## K₂NpSbO₆ (space group Fm3̄m)
HSE06 results
calculated E_g^dir: 2.55 eV

## VW2B4 (space group Immm)
r2SCAN results
V spin moment magnitude (with SOC): 0.44 μ_B

## Li₇TaO₆ (lithium tantalum oxide) (space group R3), interstitial H atom (Hᵢ), in the growth that favours it most
r2SCAN with HSE06 band edges results
formation energy E_f of the defect with charge +1 for a Fermi level at the top of the valence band: -2.59 eV
formation energy E_f of the defect with charge 0 for a Fermi level at the top of the valence band: 2.63 eV
formation energy E_f of the defect with charge -1 for a Fermi level at the top of the valence band: 6.03 eV

## KLiCdS2 (space group P2/c)
PBEsol results
remark: doubtful
harmonic average of the effective mass of holes over crystal directions: 0.793 m_e